DFT results

Na3O8Sc4Ti2 (space group No. 166), element: Ti
functional: PET-MAD, harmonic (on a structure that the potential relaxed and DFT didn't)
ratio of the lowest phonon gap's upper edge to its lower (1 if there is no gap) by a learned potential: 1
zero-point energy by a learned potential: 60.0 meV per atom
vibrational entropy at 298 K by a learned potential: 314 J/(mol K)
harmonic heat capacity at 298 K by a learned potential: 343 J/(mol K)
mean frequency of Ti's vibrations by a learned potential: 225 cm⁻¹
root-mean-square displacement of Ti along one axis at 298 K by a learned potential: 0.068 Å

Cl7GaPb2 (space group No. 31)
functional: a learned potential, harmonic, on a structure that the potential relaxed and DFT didn't
ratio of the lowest phonon gap's upper edge to its lower (1 if there is no gap) by a learned potential: 1.03
zero-point energy by a learned potential: 26.5 meV per atom
vibrational entropy at 298 K by a learned potential: 422 J/(mol K)

BaCl4Sn (space group No. 38)
functional: a learned potential, harmonic, on a structure that the potential relaxed and DFT didn't
ratio of the lowest phonon gap's upper edge to its lower (1 if there is no gap) by a learned potential: 1
zero-point energy by a learned potential: 22.8 meV per atom
vibrational entropy at 298 K by a learned potential: 249.6 J/(mol K)

IrRuSb2 (space group No. 11), element: Sb
functional: a learned potential, harmonic, on a structure that the potential relaxed and DFT didn't
ratio of the lowest phonon gap's upper edge to its lower (1 if there is no gap) by a learned potential: 1
zero-point energy by a learned potential: 28.9 meV per atom
vibrational entropy at 298 K by a learned potential: 138.8 J/(mol K)
mean frequency of Sb's vibrations by a learned potential: 163 cm⁻¹
root-mean-square displacement of Sb along one axis at 298 K by a learned potential: 0.063 Å

Al2Ca3Ge4O14 (space group No. 150)
functional: a learned potential, harmonic, on a structure that the potential relaxed and DFT didn't
ratio of the lowest phonon gap's upper edge to its lower (1 if there is no gap) by a learned potential: 1.03
zero-point energy by a learned potential: 78.7 meV per atom
vibrational entropy at 298 K by a learned potential: 393 J/(mol K)